| Crystal | Symmetry | Functional | Result |
|---|---|---|---|
| Sc2CoPdGa4 | Amm2 | DFT (r2SCAN) | N(E_F) 0.47 per eV per atom |
| Ba2GaSnP | P21/m | HSE06 + spin-orbit coupling | Seebeck coefficient α without doping (third most conductive axis, T = 600 K) -89 μV K⁻¹; Seebeck coefficient α without doping (third most conductive axis, T = 900 K) -119 μV K⁻¹ |